IrNiSc<sub>2</sub> (P4/mmm, No. 123) by DFT (r2SCAN) -> energy above hull 16 meV/atom, cohesive energy 5.77 eV/atom, states at Fermi level 0.45 per eV per atom, unenhanced Sommerfeld coefficient 4.28 mJ/(mol K²), density 8.75 g/cm³, formation energy with spin-orbit coupling -0.800 eV/atom
RuCo<sub>3</sub>La<sub>2</sub>Si<sub>4</sub> (P-4m2, No. 115) by DFT (r2SCAN) -> energy above hull 6 meV/atom, cohesive energy 5.42 eV/atom, states at Fermi level 0.59 per eV per atom, unenhanced Sommerfeld coefficient 13.8 mJ/(mol K²), density 6.67 g/cm³
Y6SnSi2Te3 (C2/m) by r²SCAN+rVV10 -> energy above hull 25 meV/atom, cohesive energy 5.19 eV/atom, states at Fermi level 0.14 per eV per atom, unenhanced Sommerfeld coefficient 4.1 mJ/(mol K²), density 5.37 g/cm³, formation energy with spin-orbit coupling -1.294 eV/atom
Cd<sub>13</sub>Cs (Fm-3c, No. 226) by DFT (r2SCAN) -> energy above hull 0.0 meV/atom, cohesive energy 1.13 eV/atom, states at Fermi level 0.21 per eV per atom, unenhanced Sommerfeld coefficient 7.0 mJ/(mol K²), density 7.82 g/cm³
Sn<sub>2</sub>GaBa<sub>3</sub>O<sub>9</sub> (P-3m1, No. 164) by DFT (r2SCAN) -> energy above hull 78 meV/atom, cohesive energy 5.08 eV/atom, states at Fermi level 0.41 per eV per atom, unenhanced Sommerfeld coefficient 14.7 mJ/(mol K²), density 6.96 g/cm³, formation energy with spin-orbit coupling -2.342 eV/atom
SrZn6 (Pnma) by DFT (r2SCAN) -> energy above hull 66 meV/atom, cohesive energy 1.70 eV/atom, states at Fermi level 0.27 per eV per atom, unenhanced Sommerfeld coefficient 4.41 mJ/(mol K²), density 6.57 g/cm³
BaAlBi2 (P4/nmm) by r²SCAN+rVV10 -> energy above hull 98 meV/atom, cohesive energy 3.28 eV/atom, states at Fermi level 0.41 per eV per atom, unenhanced Sommerfeld coefficient 3.88 mJ/(mol K²), density 6.97 g/cm³, formation energy with spin-orbit coupling -0.513 eV/atom
Sc<sub>5</sub>ZnS<sub>8</sub> (F-43m, No. 216) by DFT (r2SCAN) -> energy above hull 62 meV/atom, cohesive energy 5.20 eV/atom, states at Fermi level 0.30 per eV per atom, unenhanced Sommerfeld coefficient 9.8 mJ/(mol K²), density 3.04 g/cm³
GaInAuLa (F-43m, No. 216) by DFT (r2SCAN) -> energy above hull 143 meV/atom, cohesive energy 3.77 eV/atom, states at Fermi level 0.35 per eV per atom, unenhanced Sommerfeld coefficient 3.36 mJ/(mol K²), density 9.31 g/cm³, formation energy with spin-orbit coupling -0.619 eV/atom
Sc7As2Te2 (Imm2) by DFT (r2SCAN) -> energy above hull 59 meV/atom, cohesive energy 4.56 eV/atom, states at Fermi level 0.49 per eV per atom, unenhanced Sommerfeld coefficient 12.9 mJ/(mol K²), density 4.92 g/cm³, formation energy with spin-orbit coupling -1.062 eV/atom
VNbCAs (P6<sub>3</sub>mc, No. 186) by DFT (r2SCAN) -> energy above hull 44 meV/atom, cohesive energy 6.06 eV/atom, states at Fermi level 0.45 per eV per atom, unenhanced Sommerfeld coefficient 4.28 mJ/(mol K²), density 7.32 g/cm³
Sc<sub>6</sub>O<sub>5</sub> (C2/m, No. 12) by DFT (r2SCAN) -> energy above hull 72 meV/atom, cohesive energy 6.34 eV/atom, states at Fermi level 0.47 per eV per atom, unenhanced Sommerfeld coefficient 12.3 mJ/(mol K²), density 4.37 g/cm³
CoHf<sub>3</sub>N (Cmcm, No. 63) by DFT (r2SCAN) -> energy above hull 0.0 meV/atom, cohesive energy 6.73 eV/atom, states at Fermi level 0.35 per eV per atom, unenhanced Sommerfeld coefficient 4.15 mJ/(mol K²), density 13.06 g/cm³, formation energy with spin-orbit coupling -1.009 eV/atom
Tl2Mn2VTe6 (C2/m) by r²SCAN+rVV10 -> energy above hull 45 meV/atom, cohesive energy 3.29 eV/atom, states at Fermi level 0.46 per eV per atom, unenhanced Sommerfeld coefficient 12.0 mJ/(mol K²), density 6.83 g/cm³, formation energy with spin-orbit coupling -0.405 eV/atom
Ir<sub>2</sub>Mg<sub>2</sub>Ge<sub>3</sub> (C2/m, No. 12) by DFT (r2SCAN) -> energy above hull 59 meV/atom, cohesive energy 4.58 eV/atom, states at Fermi level 0.26 per eV per atom, unenhanced Sommerfeld coefficient 4.27 mJ/(mol K²), density 9.19 g/cm³, formation energy with spin-orbit coupling -0.382 eV/atom
Pd2IrS2 (Ibam) by DFT (r2SCAN) -> energy above hull 173 meV/atom, cohesive energy 4.45 eV/atom, states at Fermi level 0.35 per eV per atom, unenhanced Sommerfeld coefficient 4.20 mJ/(mol K²), density 9.93 g/cm³, formation energy with spin-orbit coupling -0.193 eV/atom
YMg2Pd4Al (R-3m) by DFT (r2SCAN) -> energy above hull 47 meV/atom, cohesive energy 4.23 eV/atom, states at Fermi level 0.37 per eV per atom, unenhanced Sommerfeld coefficient 6.88 mJ/(mol K²), density 7.24 g/cm³
ScAuTe<sub>2</sub> (Amm2, No. 38) by r²SCAN+rVV10 -> energy above hull 82 meV/atom, cohesive energy 4.10 eV/atom, states at Fermi level 0.18 per eV per atom, unenhanced Sommerfeld coefficient 1.72 mJ/(mol K²), density 8.24 g/cm³, formation energy with spin-orbit coupling -0.830 eV/atom
BiRhY (Pnma, No. 62) by DFT (r2SCAN) -> energy above hull 39 meV/atom, cohesive energy 4.76 eV/atom, states at Fermi level 0.49 per eV per atom, unenhanced Sommerfeld coefficient 3.45 mJ/(mol K²), density 9.89 g/cm³, formation energy with spin-orbit coupling -0.773 eV/atom
Ni<sub>5</sub>Fe (Amm2, No. 38) by DFT (r2SCAN) -> energy above hull 63 meV/atom, cohesive energy 4.68 eV/atom, states at Fermi level 1.05 per eV per atom, unenhanced Sommerfeld coefficient 14.94 mJ/(mol K²), density 9.01 g/cm³
CoYC<sub>2</sub> (Cmcm, No. 63) by DFT (r2SCAN) -> energy above hull 38 meV/atom, cohesive energy 6.37 eV/atom, states at Fermi level 0.11 per eV per atom, unenhanced Sommerfeld coefficient 1.08 mJ/(mol K²), density 6.22 g/cm³
Zn<sub>4</sub>PdNiLa<sub>2</sub> (Amm2, No. 38) by DFT (r2SCAN) -> energy above hull 6 meV/atom, cohesive energy 3.32 eV/atom, states at Fermi level 0.44 per eV per atom, unenhanced Sommerfeld coefficient 8.32 mJ/(mol K²), density 7.59 g/cm³
Ta4Fe3 (I4/mmm) by DFT (r2SCAN) -> energy above hull 43 meV/atom, cohesive energy 6.59 eV/atom, states at Fermi level 0.52 per eV per atom, unenhanced Sommerfeld coefficient 8.61 mJ/(mol K²), density 13.94 g/cm³, formation energy with spin-orbit coupling -0.050 eV/atom
La2ScPt3Si4 (P-4m2) by DFT (r2SCAN) -> energy above hull 59 meV/atom, cohesive energy 5.90 eV/atom, states at Fermi level 0.40 per eV per atom, unenhanced Sommerfeld coefficient 9.4 mJ/(mol K²), density 8.81 g/cm³, formation energy with spin-orbit coupling -1.133 eV/atom
InPd<sub>4</sub>Mn<sub>2</sub>Sb (R-3m, No. 166) by DFT (r2SCAN) -> energy above hull 22 meV/atom, cohesive energy 3.99 eV/atom, states at Fermi level 0.37 per eV per atom, unenhanced Sommerfeld coefficient 7.04 mJ/(mol K²), density 9.78 g/cm³, formation energy with spin-orbit coupling -0.505 eV/atom
BaN2 (I4/mmm) by DFT (r2SCAN) -> energy above hull 0.0 meV/atom, cohesive energy 4.55 eV/atom, states at Fermi level 0.09 per eV per atom, unenhanced Sommerfeld coefficient 0.60 mJ/(mol K²), density 4.90 g/cm³
Sr<sub>5</sub>Ba<sub>4</sub> (P6<sub>3</sub>/mcm, No. 193) by DFT (r2SCAN) -> energy above hull 21 meV/atom, cohesive energy 1.90 eV/atom, states at Fermi level 0.75 per eV per atom, unenhanced Sommerfeld coefficient 15.84 mJ/(mol K²), density 3.00 g/cm³
Pt<sub>2</sub>Pd<sub>5</sub>Fe (Pbam, No. 55) by DFT (r2SCAN) -> energy above hull 8 meV/atom, cohesive energy 4.71 eV/atom, states at Fermi level 0.86 per eV per atom, unenhanced Sommerfeld coefficient 16.24 mJ/(mol K²), density 13.77 g/cm³, formation energy with spin-orbit coupling -0.135 eV/atom
Pd<sub>4</sub>YGe<sub>2</sub> (P4<sub>2</sub>/mnm, No. 136) by DFT (r2SCAN) -> energy above hull 20 meV/atom, cohesive energy 4.78 eV/atom, states at Fermi level 0.46 per eV per atom, unenhanced Sommerfeld coefficient 7.56 mJ/(mol K²), density 9.19 g/cm³
AuPd<sub>2</sub>Ac<sub>2</sub> (Cmmm, No. 65) by DFT (r2SCAN) -> energy above hull 2 meV/atom, cohesive energy 4.61 eV/atom, states at Fermi level 0.60 per eV per atom, unenhanced Sommerfeld coefficient 7.05 mJ/(mol K²), density 11.03 g/cm³, formation energy with spin-orbit coupling -0.882 eV/atom
RhZr<sub>3</sub>Hf<sub>3</sub>Sb<sub>2</sub> (P-62m, No. 189) by DFT (r2SCAN) -> energy above hull 0.0 meV/atom, cohesive energy 5.91 eV/atom, states at Fermi level 0.62 per eV per atom, unenhanced Sommerfeld coefficient 13.05 mJ/(mol K²), density 9.96 g/cm³, formation energy with spin-orbit coupling -0.723 eV/atom
ZnIrY<sub>2</sub> (Fm-3m, No. 225) by DFT (r2SCAN) -> energy above hull 40 meV/atom, cohesive energy 4.87 eV/atom, states at Fermi level 0.50 per eV per atom, unenhanced Sommerfeld coefficient 4.76 mJ/(mol K²), density 8.64 g/cm³, formation energy with spin-orbit coupling -0.657 eV/atom